Q: What does r2SCAN give for AlKO2 (#122)?
A: The magnetic moment is 0.00 μB per atom.

Task: estimate the HSE06+D3 result for AsSI (#14).
Answer: magnetic moment 0.00 μB per atom

Task: estimate the PBEsol result for HfH (#166).
Answer: magnetic moment 0.00 μB per atom

Q: What does PBEsol give for Cu2Ge (P4/nmm)?
A: The magnetic moment is 0.00 μB per atom.

Task: estimate the r2SCAN result for Co2La8Si5 (#1).
Answer: magnetic moment 0.00 μB per atom

Task: estimate the r2SCAN+U result for VK2Br2Cl4 (#87) (remark: the magnetic order is undecided).
Answer: magnetic moment 0.11 μB per atom

Task: estimate the r2SCAN result for TiNb2Mo (F-43m) (remark: the magnetic order is undecided).
Answer: magnetic moment 0.00 μB per atom

Task: estimate the r2SCAN result for Pt6Rh2B (#225).
Answer: magnetic moment 0.29 μB per atom

Q: What does r2SCAN give for SnSeS (#11)?
A: The magnetic moment is 0.00 μB per atom.

Q: What does r2SCAN+D3 give for CaF2·6H2O (R-3)?
A: The magnetic moment is 0.00 μB per atom.

Q: What does PBE give for rock-salt KCl (Fm-3m)?
A: The magnetic moment is 0.00 μB per atom.

Q: What does HSE06 give for ZnGeN2 (#21)?
A: The magnetic moment is 0.00 μB per atom.

Task: estimate the r2SCAN+rVV10 result for BeRbCs2I5 (#140).
Answer: magnetic moment 0.00 μB per atom

Task: estimate the r2SCAN+rVV10 result for cubic K2TeBr6.
Answer: magnetic moment 0.00 μB per atom

Task: estimate the r2SCAN+U result for Ca2HfVO6 (P21/c).
Answer: magnetic moment 0.10 μB per atom

Task: estimate the r2SCAN result for LiMn8Ge3 (Cmcm).
Answer: magnetic moment 1.11 μB per atom